Simulation summary

TiMoCN (space group P-3m1, trigonal) by PET-MAD-S 1.6 (machine-learned potential) -> conventional cell volume 81.98 Å³, number of atoms in the cell 8